DFT results

Formula, Space group, Functional, Result
ScNi9Sn2, P4/mmm, r2SCAN, volume of the conventional unit cell 150.0 Å³; number of atoms in the cell 12
MgGa2S2Se2, C2, PET-OMat-S (machine-learned potential), unit-cell volume 344.2 Å³; number of atoms in the cell 14; volume per atom 24.58 Å³
TlPF6, R-3m, r²SCAN+rVV10, "unit-cell volume (hexagonal axes, Z = 3) 341.3 Å³"
LiEuF3, P6_3/m, HSE06, volume of the unit cell (Z = 2) 117.3 Å³; volume per atom 11.73 Å³
Ca2Mg3Pd2, C2/m, r2SCAN, cell volume (Z = 2) 319.0 Å³
Mg2AsCl, R3m, LAK, cell volume V (hexagonal axes) 321.7 Å³; number of atoms in the cell 12; volume per atom 26.81 Å³
KAlPH, P6_3mc, optPBE-vdW, volume of the conventional unit cell (8 atoms) 165.1 Å³
NaTlOsCl6, C2, r²SCAN+rVV10, volume of the unit cell 503.8 Å³; number of formula units Z 2
VNbO4, C2/c, HSE06, unit-cell volume 241.8 Å³; number of formula units Z 4
ReAg2Cl6, R-3, rev-vdW-DF2, cell volume V (hexagonal axes) 614.4 Å³; number of formula units Z 3
NbO2, I4_1/a, PBE, unit-cell volume 571.1 Å³; number of formula units Z 16
RbAu3Se2, P-3m1, PBEsol, volume of the conventional unit cell 168.8 Å³; number of atoms in the cell 6
AgSbP2, I-42d, r²SCAN+rVV10, unit-cell volume 382.6 Å³; number of atoms in the cell 16; volume per atom 23.91 Å³
SrCaAg2O4, C2/c, SevenNet-0+D3(BJ) (machine-learned potential), volume of the conventional unit cell (32 atoms) 457.2 Å³
BaLa2ZnS5, I4/mcm, r2SCAN, cell volume 877.0 Å³; number of atoms in the cell 36
BaSr3Sb4O14, Amm2, PBEsol, volume of the unit cell (44 atoms) 632.4 Å³; volume per atom 14.37 Å³
Pd12P2H5, P4mm, r2SCAN, cell volume 222.9 Å³; number of atoms in the cell 19
SrMn2Sn2, I4/mmm, PET-OMat-S (machine-learned potential), cell volume 247.4 Å³; number of atoms in the cell 10; volume per atom 24.74 Å³
CaIrSi3, I4mm, r2SCAN, unit-cell volume 172.9 Å³; number of formula units Z 2
CuAuInAlTe4, I-4, r²SCAN+rVV10+SOC, cell volume 473.9 Å³; number of atoms in the cell 16
Hg2CdO2(SO4), P-1, PBE, unit-cell volume (Z = 2) 314.4 Å³
Zr2Ti3Si4, Pnma, r2SCAN, unit cell volume 583.9 Å³; number of formula units Z 4
InBiO4, Cmcm, r2SCAN, unit cell volume 365.8 Å³; number of formula units Z 4; volume per atom 15.24 Å³
CaAl2SnO6, R32, r2SCAN, "volume of the unit cell (hexagonal axes, 30 atoms) 299.5 Å³"
In2SiO5, Pnnm, r2SCAN, conventional cell volume 457.6 Å³; number of atoms in the cell 32
WCoNiPdSi8, R3m, PET-OMat-S (machine-learned potential), "volume of the conventional unit cell (hexagonal axes, Z = 3) 521.9 Å³; volume per atom 14.50 Å³"
CuGaTe2, Pm, r²SCAN+D3(BJ), volume of the unit cell (4 atoms) 103.5 Å³
Ca5As2Te, I4/mcm, PBE, conventional cell volume 922.9 Å³; number of formula units Z 4
Sc2CrNpO8, Cmmm, r2SCAN, conventional cell volume (Z = 2) 284.2 Å³
Pd6Zn2As, P42/mnm, r2SCAN, volume of the unit cell (Z = 2) 262.8 Å³
YBiO2F2, P-4m2, r2SCAN, unit cell volume (Z = 1) 84.33 Å³
TiW2Si6, C222, r2SCAN, cell volume (Z = 2) 243.2 Å³